{"compound": "Ag2HgSiTeSe3", "space_group": "Cm", "method": "r2SCAN + SOC", "remark": "The undoped crystal's own electrons and holes change the coefficient by 10 μV/K or more up to 10¹⁹ per cm³ at 600 K and up to 10²⁰ at 900 K, and the second set's often at heavier doping and lower temperature too. Those values, of which some even have their sign reversed, hang on the gap, and on giving electrons and holes the same relaxation time. r2SCAN usually makes a gap too narrow. HSE06 gives these bands a gap of 0.81 eV", "intrinsic Seebeck coefficient at 300 K [μV/K]": -351, "intrinsic Seebeck coefficient at 600 K [μV/K]": -169, "intrinsic Seebeck coefficient at 900 K [μV/K]": -130}
{"compound": "Sr2PdZrO6", "space_group": "P2_1/c", "method": "r2SCAN + SOC", "remark": "The undoped crystal's own electrons and holes change the coefficient by 10 μV/K or more up to 10¹⁸ per cm³ at 900 K, and the second set's often at heavier doping and lower temperature too. Those values hang on the gap, and on giving electrons and holes the same relaxation time. r2SCAN usually makes a gap too narrow. HSE06 gives these bands a gap of 2.92 eV", "intrinsic Seebeck coefficient at 900 K [μV/K]": -764}
{"compound": "TlHoS2", "space_group": "R-3m", "method": "r2SCAN + SOC", "intrinsic Seebeck coefficient along the a axis at 900 K [μV/K]": 175, "undoped thermopower at 900 K with ∇T along c [μV/K]": 539}
{"compound": "Bi2SnSe4", "space_group": "R-3m", "method": "r2SCAN + SOC", "remark": "The undoped crystal's own electrons and holes change the coefficient by 10 μV/K or more up to 10¹⁹ per cm³ at 300 K, up to 10²⁰ at 600 K and up to 10²⁰ at 900 K, and the second set's often at heavier doping and lower temperature too. Those values hang on the gap, and on giving electrons and holes the same relaxation time. r2SCAN usually makes a gap too narrow. HSE06 gives these bands a gap of 0.20 eV", "intrinsic Seebeck coefficient at 600 K [μV/K]": 53, "intrinsic Seebeck coefficient at 900 K [μV/K]": 56}
{"compound": "HoAgSn", "space_group": "P63mc", "method": "hybrid DFT (HSE06)", "intrinsic Seebeck coefficient at 300 K [μV/K]": -10, "intrinsic Seebeck coefficient at 600 K [μV/K]": -20, "intrinsic Seebeck coefficient at 900 K [μV/K]": -26}
{"compound": "Ca6GaN5", "space_group": "P63/mcm", "method": "r2SCAN + SOC", "remark": "The undoped crystal's own electrons and holes change the coefficient by 10 μV/K or more up to 10¹⁹ per cm³ at 900 K, and the second set's often at heavier doping and lower temperature too. Those values, of which some even have their sign reversed, hang on the gap, and on giving electrons and holes the same relaxation time. r2SCAN usually makes a gap too narrow", "intrinsic Seebeck coefficient at 600 K [μV/K]": -833, "intrinsic Seebeck coefficient at 900 K [μV/K]": -572}
{"compound": "Sb2Se3", "space_group": "P2_1/m", "method": "HSE06 + SOC", "intrinsic S at T = 300 K along the principal axis with the smallest σ [μV/K]": -566, "intrinsic S at T = 600 K along the principal axis with the smallest σ [μV/K]": -307, "intrinsic S at T = 900 K along the principal axis with the smallest σ [μV/K]": -237}
{"compound": "GeSbTe3", "space_group": "R-3", "method": "r2SCAN + SOC", "remark": "The undoped crystal's own electrons and holes change the coefficient by 10 μV/K or more up to 10¹⁸ per cm³ at 300 K, up to 10¹⁹ at 600 K and up to 10²⁰ at 900 K, and the second set's often at heavier doping and lower temperature too. Those values, of which some even have their sign reversed, hang on the gap, and on giving electrons and holes the same relaxation time. r2SCAN usually makes a gap too narrow. HSE06 gives these bands a gap of 0.34 eV", "intrinsic Seebeck coefficient at 300 K [μV/K]": -216, "intrinsic Seebeck coefficient at 600 K [μV/K]": -94, "intrinsic Seebeck coefficient at 900 K [μV/K]": -61}
{"compound": "CdIn4Sb4Se", "space_group": "R3m", "method": "r2SCAN + SOC", "remark": "The undoped crystal's own electrons and holes change the coefficient by 10 μV/K or more up to 10¹⁸ per cm³ at 300 K, up to 10¹⁹ at 600 K and up to 10²⁰ at 900 K, and the second set's often at heavier doping and lower temperature too. Those values, of which some even have their sign reversed, hang on the gap, and on giving electrons and holes the same relaxation time. r2SCAN can close a real gap. HSE06 gives these bands a gap of 0.09 eV", "intrinsic Seebeck coefficient along the a axis at 300 K [μV/K]": -11, "intrinsic Seebeck coefficient along the a axis at 600 K [μV/K]": -22, "intrinsic Seebeck coefficient along the a axis at 900 K [μV/K]": -36}
{"compound": "pyrite-type PdAs2", "method": "r2SCAN + SOC", "remark": "The undoped crystal's own electrons and holes change the coefficient by 10 μV/K or more up to 10²¹ per cm³ at 300 K, up to 10²¹ at 600 K and up to 10²¹ at 900 K, and the second set's often at heavier doping and lower temperature too. Those values hang on the overlap, and on giving electrons and holes the same relaxation time. r2SCAN can close a real gap. HSE06 gives these bands no gap", "intrinsic Seebeck coefficient at 300 K [μV/K]": 12, "intrinsic Seebeck coefficient at 600 K [μV/K]": 21, "intrinsic Seebeck coefficient at 900 K [μV/K]": 25}
{"compound": "Ca2LaAgSe4", "space_group": "P2/m", "method": "HSE06 + SOC", "thermoelectric power of the undoped crystal along its lowest-resistivity direction at 900 K [μV/K]": -548, "900 K undoped thermopower along the axis of second-highest σ [μV/K]": -492, "intrinsic S at T = 900 K along the principal axis with the smallest σ [μV/K]": 489}
{"compound": "DyIrSi3", "space_group": "I4mm", "method": "hybrid DFT (HSE06)", "intrinsic Seebeck coefficient along the a axis at 300 K [μV/K]": 2, "intrinsic Seebeck coefficient along the a axis at 600 K [μV/K]": 3, "intrinsic Seebeck coefficient along the a axis at 900 K [μV/K]": 2, "undoped thermopower at 300 K with ∇T along c [μV/K]": 3, "undoped thermopower at 600 K with ∇T along c [μV/K]": 6, "undoped thermopower at 900 K with ∇T along c [μV/K]": 10}
{"compound": "Cs2SiAs2", "space_group": "Ibam", "method": "r2SCAN + SOC", "intrinsic Seebeck coefficient at 900 K [μV/K]": -100}
{"compound": "CdZn3Se4", "space_group": "P-4m2", "method": "r2SCAN + SOC", "intrinsic Seebeck coefficient at 900 K [μV/K]": -619}
{"compound": "Sb2OSeS", "space_group": "C2/m", "method": "r2SCAN + SOC", "remark": "The undoped crystal's own electrons and holes change the coefficient by 10 μV/K or more up to 10¹⁸ per cm³ at 900 K, and the second set's often at heavier doping and lower temperature too. Those values hang on the gap, and on giving electrons and holes the same relaxation time. r2SCAN usually makes a gap too narrow. HSE06 gives these bands a gap of 1.57 eV", "thermoelectric power of the undoped crystal along its lowest-resistivity direction at 600 K [μV/K]": -831, "thermoelectric power of the undoped crystal along its lowest-resistivity direction at 900 K [μV/K]": -636, "600 K undoped thermopower along the axis of second-highest σ [μV/K]": 121, "900 K undoped thermopower along the axis of second-highest σ [μV/K]": 82, "intrinsic S at T = 600 K along the principal axis with the smallest σ [μV/K]": 823, "intrinsic S at T = 900 K along the principal axis with the smallest σ [μV/K]": 698}
{"compound": "BaGaAsO", "space_group": "P6_3mc", "method": "HSE06 + SOC", "intrinsic Seebeck coefficient along the a axis at 900 K [μV/K]": -651}